Q: What does r²SCAN shifted to the HSE06 gap + spin-orbit coupling give for tetragonal At1 Bi2 O4 Y1 (P4/mmm, #123)?
A: The refractive index for 589 nm light polarised normal to the c axis is 2.81 and the refractive index along the c axis at 589 nm is 2.86.

Q: What does r²SCAN+rVV10 shifted to the HSE06 gap give for rhombohedral Au1 Fr1 H2 (R3̄m, #166)?
A: The refractive index for 589 nm light polarised normal to the c axis is 2.06 and the refractive index along the c axis at 589 nm is 2.10.

Task: estimate the r²SCAN+rVV10 shifted to the HSE06 gap result for trigonal Cl6 Li1 Nb1 Rb1 (P3̄1c, #163).
Answer: refractive index for 589 nm light polarised normal to the c axis 1.70 and refractive index along the c axis at 589 nm 1.75

Task: estimate the r²SCAN+rVV10 shifted to the HSE06 gap result for triclinic C₁₈H₁₄N₄ (P1̄, #2).
Answer: refractive index at 589 nm for light polarized at 45° to a 1.54, refractive index at 45° from [001] at a wavelength of 589 nm 1.88 and n(589 nm) at 43° from the b axis 2.41

Task: estimate the r²SCAN+rVV10 shifted to the HSE06 gap result for triclinic C₃₈H₃₀S₂ (P1̄, #2).
Answer: refractive index at 589 nm for light polarized at 40° to a 0.08, n(589 nm) at 46° from the b axis 1.75 and n(589 nm) at 44° from the b axis 2.18

Task: estimate the r²SCAN+rVV10 shifted to the HSE06 gap result for triclinic C₂₀H₃₄N₄O₈Pd (P1̄, #2).
Answer: refractive index at 34° from [001] at a wavelength of 589 nm 1.61, refractive index at 589 nm for light polarized at 18° to a 1.71 and refractive index at 57° from [001] at a wavelength of 589 nm 1.71

Q: What does r²SCAN+rVV10 shifted to the HSE06 gap give for KCuPuBr5 (C2/c)?
A: The refractive index at 16° from [001] at a wavelength of 589 nm is 1.89, the refractive index at 589 nm for light polarized at 38° to a is 1.97 and the b-axis refractive index at 589 nm is 1.98.

Q: What does r²SCAN shifted to the HSE06 gap give for monoclinic Cu1 Se3 Sn1 Y1 (P2₁/m, #11)?
A: The refractive index (589 nm, nearly ⊥ bc plane) is 3.34, the b-axis refractive index at 589 nm is 3.71 and the refractive index at 3° from [001] at a wavelength of 589 nm is 3.94.